Ag2CdCl6Li (#146); r2SCAN meta-GGA; unit cell volume (hexagonal axes, Z = 3) 679.2 Å³; volume per atom 22.64 Å³
CuF8Li6 (#139); r2SCAN meta-GGA; unit cell volume 270.6 Å³; number of formula units Z 2
AlCoMnPt (#216); r2SCAN meta-GGA; unit cell volume (16 atoms) 211.6 Å³
CdLi2S4Sn (#31); DFT (PBEsol); unit cell volume 357.5 Å³; number of atoms in the cell 16
Cs4Sr4AsPBi2 (I4mm); DFT (PBEsol); unit cell volume 1040 Å³; number of atoms in the cell 24; volume per atom 43.32 Å³
CaO2Tl2 (#164); r²SCAN+rVV10; unit cell volume 94.30 Å³; number of formula units Z 1; volume per atom 18.86 Å³
ClGe3Sc2 (#63); r²SCAN+rVV10; unit cell volume (24 atoms) 444.0 Å³
Eu3Ga8 (#71); DFT (PBE); unit cell volume 491.5 Å³; number of formula units Z 2
CaNd5P2S4 (C2/m); r2SCAN meta-GGA; unit cell volume (Z = 2) 585.8 Å³; volume per atom 24.41 Å³
SeTeV (#11); r2SCAN meta-GGA; unit cell volume (6 atoms) 143.4 Å³
FeMnPdPt (#99); MACE-MPA-0 (machine-learned potential) (remark: not the ground state); unit cell volume 58.28 Å³; number of formula units Z 1; volume per atom 14.57 Å³
Pb2Ru(CN)6 (P-3); r²SCAN+rVV10; unit cell volume 247.3 Å³; number of formula units Z 1
orthorhombic tridymite (SiO2) (C2221); Vashishta (force field); unit cell volume (Z = 8) 344.9 Å³; volume per atom 14.37 Å³
GaNaTe2 (#140); DFT (PBEsol); unit cell volume (16 atoms) 440.9 Å³
CsICl2 (R-3m); MS0; unit cell volume (hexagonal axes) 449.2 Å³; number of atoms in the cell 12
Al3In4P6Sb (#160); PET-OMat-S (machine-learned potential); unit cell volume (hexagonal axes, Z = 3) 1060 Å³; volume per atom 25.24 Å³